Simulation summary

Task: estimate the r²SCAN result for InAuPd$_{4}$ (C2/m, monoclinic).
Answer: energy above the ground-state hull 18 meV atom⁻¹, cohesive energy per atom 4.06 eV/atom, DOS at the Fermi level 0.39 per eV per atom, unrenormalised electronic heat capacity coefficient 5.46 mJ/(mol K²), density 12.73 g/cm^3 and spin-orbit-corrected formation energy per atom -0.356 eV/atom

Q: What does r²SCAN give for Hf4NiGe (I422)?
A: The energy above the ground-state hull is 54 meV atom⁻¹, the cohesive energy per atom is 6.13 eV/atom, the DOS at the Fermi level is 1.21 per eV per atom, the unrenormalised electronic heat capacity coefficient is 17.10 mJ/(mol K²), the density is 12.59 g/cm^3 and the spin-orbit-corrected formation energy per atom is -0.476 eV/atom.

Q: What does a learned potential, harmonic, at constant volume, on a structure that the potential relaxed and DFT didn't give for WSi15C16 (Cm) (element: W)?
A: The MLIP harmonic C$_{V}$(298 K) is 438 J/(mol K).

Task: estimate the r²SCAN result for La2O2(O2) (C2/m).
Answer: C$_{V}$,m at 50 K 22.2 J/(mol K), C$_{V}$,m at 100 K 63.6 J/(mol K), C$_{V}$,m at 200 K 108.0 J/(mol K), C$_{V}$,m at 298 K 126.0 J/(mol K), C$_{V}$,m at 600 K 142.2 J/(mol K) and C$_{V}$,m at 1000 K 147.0 J/(mol K)

Task: estimate the PBEsol+DMFT result for ReV$_{4}$ (I4/m, tetragonal).
Answer: γ 16.885 mJ/(mol K²)

Task: estimate the PET-OMAD-S (machine-learned potential) result for PtB (P-3m1).
Answer: lowest zone-centre optic mode frequency (negative when imaginary) 76.67 1/cm, mean linear expansion coefficient α at 300 K 9.208 10⁻⁶/K, linear thermal expansion coefficient perpendicular to the c axis at 300 K 19.00 10⁻⁶/K, linear thermal expansion coefficient parallel to the c axis at 300 K -10.38 10⁻⁶/K, Grüneisen constant γ at 300 K 1.925 and heat capacity at 300 K under constant pressure 38.90 J/(mol K)

Q: What does r²SCAN give for LiCd4As3 (R-3m)?
A: The energy above the ground-state hull is 48 meV atom⁻¹, the cohesive energy per atom is 2.10 eV/atom, the DOS at the Fermi level is 0.003 per eV per atom, the unrenormalised electronic heat capacity coefficient is 0.056 mJ/(mol K²) and the density is 6.05 g/cm^3.

Q: What does r2SCAN+rVV10 give for Sr₂YHfAs₄ (No. 10)?
A: The energy above the ground-state hull is 62 meV atom⁻¹, the cohesive energy per atom is 4.78 eV/atom, the DOS at the Fermi level is 0.34 per eV per atom, the unrenormalised electronic heat capacity coefficient is 6.40 mJ/(mol K²), the density is 5.95 g/cm^3 and the spin-orbit-corrected formation energy per atom is -1.391 eV/atom.

Q: What does r²SCAN give for La$_{4}$Ge$_{3}$S$_{12}$ (R3c, rhombohedral)?
A: The vibrational entropy S$_{vib}$ at T = 50 K is 76 J/(mol K), the vibrational entropy S$_{vib}$ at T = 100 K is 211 J/(mol K), the vibrational entropy S$_{vib}$ at T = 200 K is 441 J/(mol K), the vibrational entropy S$_{vib}$ at T = 298 K is 606 J/(mol K), the vibrational entropy S$_{vib}$ at T = 600 K is 920 J/(mol K) and the vibrational entropy S$_{vib}$ at T = 1000 K is 1157 J/(mol K).

Task: estimate the r2SCAN+rVV10 result for amorphous Ge-S-Si-Sb (30 at.% S, 11 at.% Si and 9 at.% Sb, balance Ge) (remark: a learned potential made the glass).
Answer: phonon entropy at 300 K 3.90 k_B per atom and phonon zero-point energy 38.1 meV atom⁻¹

Q: What does PBEsol+DMFT give for RuPt6Ag3 (P3m1)?
A: The γ is 26.29 mJ/(mol K²).

Q: What does r²SCAN give for AlAgTi$_{2}$ (P4/mmm, tetragonal)?
A: The energy above the ground-state hull is 51 meV atom⁻¹, the cohesive energy per atom is 4.17 eV/atom, the DOS at the Fermi level is 0.59 per eV per atom, the unrenormalised electronic heat capacity coefficient is 5.56 mJ/(mol K²) and the density is 5.77 g/cm^3.